DFT results

TiTeH<sub>2</sub> in R-3m, rhombohedral by PBEsol+DMFT → coefficient of the T-linear term in the electronic heat capacity 2.200 mJ/(mol K²)
LaCoBN in P4/nmm, tetragonal by PBEsol+DMFT → coefficient of the T-linear term in the electronic heat capacity 2.240 mJ/(mol K²)
hafnium molybdenum carbide Hf<sub>2</sub>MoC<sub>3</sub> in P-3m1, trigonal by PBEsol+DMFT → coefficient of the T-linear term in the electronic heat capacity 3.654 mJ/(mol K²)
K2NiF4-type Sr<sub>2</sub>VO<sub>4</sub>, (100) biaxial strain, ε = -1.5% by PBEsol+DMFT → coefficient of the T-linear term in the electronic heat capacity 30.135 mJ/(mol K²)
ruthenium aluminum silicide Ru<sub>2</sub>AlSi in Fm-3m, cubic by PBEsol+DMFT → coefficient of the T-linear term in the electronic heat capacity 4.064 mJ/(mol K²)
PtCo2Pd in P3m1, on the lattice of FeCo2Pd by PBEsol+DMFT → coefficient of the T-linear term in the electronic heat capacity 56.36 mJ/(mol K²)
NbPt<sub>2</sub>Al<sub>5</sub> intermetallic in I4/mmm, tetragonal by PBEsol+DMFT → coefficient of the T-linear term in the electronic heat capacity 9.872 mJ/(mol K²)
VMoSe<sub>3</sub>Te in Cm, monoclinic by PBEsol+DMFT → coefficient of the T-linear term in the electronic heat capacity 8.046 mJ/(mol K²)
IrRhAl2 in Fm-3m, (110) surface, 6.3 Å film by PBEsol+DMFT → coefficient of the T-linear term in the electronic heat capacity 3.520 mJ/(mol K²)
RuPd intermetallic in P-3m1, trigonal by PBEsol+DMFT → coefficient of the T-linear term in the electronic heat capacity 5.238 mJ/(mol K²)
TiZrCN in R3m, rhombohedral by PBEsol+DMFT → coefficient of the T-linear term in the electronic heat capacity 3.168 mJ/(mol K²)
iron gallium boride Fe<sub>2</sub>GaB<sub>2</sub> in Cmmm, orthorhombic by PBEsol+DMFT → coefficient of the T-linear term in the electronic heat capacity 28.360 mJ/(mol K²)
NbCrN in P4/nmm, +1% uniaxial strain along [001] by PBEsol+DMFT → coefficient of the T-linear term in the electronic heat capacity 2.889 mJ/(mol K²)
TaNi3, (0001) film, about 13 Å thick by PBEsol+DMFT → coefficient of the T-linear term in the electronic heat capacity 5.128 mJ/(mol K²)
CaPdNi intermetallic in Imma, orthorhombic by PBEsol+DMFT → coefficient of the T-linear term in the electronic heat capacity 9.063 mJ/(mol K²)
Sc5FeAg4 in P4/mmm by PBEsol+DMFT → coefficient of the T-linear term in the electronic heat capacity 21.68 mJ/(mol K²)
hafnium nickel antimonide Hf<sub>6</sub>NiSb<sub>2</sub> in P-62m, hexagonal by PBEsol+DMFT → coefficient of the T-linear term in the electronic heat capacity 13.770 mJ/(mol K²)
barium magnesium nickel phosphide BaMgNi<sub>5</sub>P<sub>2</sub> in P4/mmm, tetragonal by PBEsol+DMFT → coefficient of the T-linear term in the electronic heat capacity 19.026 mJ/(mol K²)
PtNi3 in I4/mmm by PBEsol+DMFT → coefficient of the T-linear term in the electronic heat capacity 47.00 mJ/(mol K²)
Co2Ga3 in P-3m1 by PBEsol+DMFT → coefficient of the T-linear term in the electronic heat capacity 16.480 mJ/(mol K²)
MoWPt<sub>4</sub>Co<sub>2</sub> intermetallic in C2/m, monoclinic, SL with (m, n) = (2, 2) by PBEsol+DMFT → coefficient of the T-linear term in the electronic heat capacity 34.784 mJ/(mol K²)
NbMoSeTe<sub>3</sub> in P3m1, trigonal, (0001) biaxial strain, ε = +3% by PBEsol+DMFT → coefficient of the T-linear term in the electronic heat capacity 12.066 mJ/(mol K²)
RhCo<sub>3</sub> intermetallic in Pm-3m, cubic, (311) facet, thickness t = 4.3 Å by PBEsol+DMFT → coefficient of the T-linear term in the electronic heat capacity 92.20 mJ/(mol K²)
RuCu<sub>8</sub> intermetallic in I4/mmm, tetragonal by PBEsol+DMFT → coefficient of the T-linear term in the electronic heat capacity 17.415 mJ/(mol K²)